Calculated properties

r²SCAN predicts that Mo2 Ni3 P1 (P63/mmc, hexagonal) has a conventional cell volume of 141.7 Å³ and a number of formula units Z of 2.
PET-OMAD-S+D3(BJ) (machine-learned potential) gives CuInGeS4 (I-4) a conventional cell volume of 290.4 Å³ and a number of formula units Z of 2.
r²SCAN gives B1 Nb5 Ru4 (Cmcm, orthorhombic) a conventional cell volume of 596.8 Å³, a number of formula units Z of 4 and a volume per atom of 14.92 Å³.
r²SCAN+rVV10 predicts that Cs3NbCl8 (P63mc) has a conventional cell volume (Z = 2) of 776.6 Å³ and a volume per atom of 32.36 Å³.
GFN1-xTB (tight binding) gives PbSi7C8 (Pm) a conventional cell volume (Z = 1) of 190.4 Å³.
GGA-PBEsol gives Al1 Ga1 In4 P6 (P3m1, trigonal) a conventional cell volume of 283.7 Å³ and a number of atoms in the cell of 12.
LDA gives As1 Br1 Te1 (P3m1, trigonal) a conventional cell volume of 80.50 Å³ and a number of formula units Z of 1.
r²SCAN predicts that K2 Li12 S7 (P-6, hexagonal) has a conventional cell volume (Z = 1) of 341.0 Å³ and a volume per atom of 16.24 Å³.
r²SCAN+rVV10 predicts that Cr4ZnGaC2 (P-6m2) has a conventional cell volume (Z = 1) of 89.60 Å³.
GGA-PBEsol predicts that Al3 Ga1 Ge4 Pt4 (P-43m, cubic) has a conventional cell volume of 208.4 Å³ and a number of formula units Z of 1.
r²SCAN+rVV10 predicts that Ba2 In1 N1 (Cmcm, orthorhombic) has a conventional cell volume of 471.8 Å³ and a number of atoms in the cell of 16.
optPBE-vdW gives Mo1 N1 Ta1 (P4/nmm, tetragonal) a conventional cell volume of 75.72 Å³ and a number of formula units Z of 2.
GGA-PBEsol gives ScPtNiGa (P63mc) a conventional cell volume of 123.6 Å³ and a number of atoms in the cell of 8.
GGA-PBEsol gives Cs2RbTlPd2S4 (Cm) a conventional cell volume of 536.9 Å³ and a number of formula units Z of 2.
r²SCAN predicts that Li1 N2 V1 (R-3m, rhombohedral) has a conventional cell volume (hexagonal axes, 12 atoms) of 104.6 Å³.
r²SCAN predicts that Ti2ON (R-3m) has a conventional cell volume (hexagonal axes, 12 atoms) of 116.2 Å³ and a volume per atom of 9.680 Å³.
LDA gives YScAg4 (C2/m) a conventional cell volume of 223.3 Å³ and a number of atoms in the cell of 12.
r²SCAN+rVV10 gives Ca1 Se2 Te1 (P4/mmm, tetragonal) a conventional cell volume of 106.7 Å³ and a number of formula units Z of 1.
LDA predicts that Ba(N3)2 (barium diazide) (P21/m, monoclinic) has a conventional cell volume of 209.3 Å³ and a number of formula units Z of 2.
r²SCAN+D4 gives TeSe2 (C2) a conventional cell volume (Z = 2) of 176.8 Å³ and a volume per atom of 29.46 Å³.
GGA-PBEsol predicts that Hf2 N4 Y1 Zr1 (R-3m, rhombohedral) has a conventional cell volume (hexagonal axes, Z = 3) of 290.4 Å³ and a volume per atom of 12.10 Å³.
r²SCAN predicts that V12Ga3Ge (Pmmm) has a conventional cell volume (16 atoms) of 214.7 Å³.
r²SCAN+rVV10 gives Al3 Ca1 O16 Rb1 Si5 (P3, trigonal) a conventional cell volume of 359.3 Å³, a number of formula units Z of 1 and a volume per atom of 13.82 Å³.
PET-MAD-S 1.6 (machine-learned potential) predicts that NbMoCSi (R3m) has a conventional cell volume (hexagonal axes, 12 atoms) of 161.9 Å³.